{"formula": "In2BrCl", "sg": "Pm, #6", "xc": "SevenNet-l3i5 (machine-learned potential)", "cell volume V [Å³]": 131.0, "number of atoms in the cell": 4}
{"formula": "MgLaCu2", "sg": "Fm-3m, #225", "xc": "PBEsol", "unit cell volume (Z = 4) [Å³]": 313.9}